Computed values

1. TiCr₂O₅ (Cc): r2SCAN+rVV10 density 4.78 g/cm³, energy above competing phases 18 meV/atom, cohesive energy 6.14 eV/atom
2. In₂Mg₅BaTe (I4/mmm): r2SCAN+rVV10 density 4.11 g/cm³, energy above competing phases 101 meV/atom, cohesive energy 2.58 eV/atom, states at Fermi level 0.31 per eV per atom
3. MnFe2O2F4 (P-421m): r2SCAN+U density 4.38 g/cm³
4. RhTeCl (Pmmn): vdW-DF-cx density 6.35 g/cm³, energy above competing phases 30 meV/atom, states at Fermi level 0.21 per eV per atom
5. Ti₂HfCN₂ (P3m1): GGA-PBEsol density 8.473 g/cm³, mean distance to the nearest neighbour 2.151 Å, lattice constant a 3.082 Å, lattice constant c 7.488 Å, mean distance from the Ti site to its 6 nearest neighbours 2.146 Å
6. HgCu₂S₂ (C2/m): r2SCAN meta-GGA density 6.85 g/cm³, cohesive energy 3.03 eV/atom
7. Sr2SnI6 (R-3m): r2SCAN+rVV10 density 4.45 g/cm³, energy above competing phases 16 meV/atom, cohesive energy 3.24 eV/atom
8. rocksalt CaTe (Fm-3m): GGA-PBEsol density 4.456 g/cm³, mean distance to the nearest neighbour 3.150 Å, lattice constant a 6.299 Å, mean distance from the Te site to its 6 nearest neighbours 3.150 Å; vs expt.: density = 4.33 g/cm³ (B1), a = 6.345 Å (rocksalt)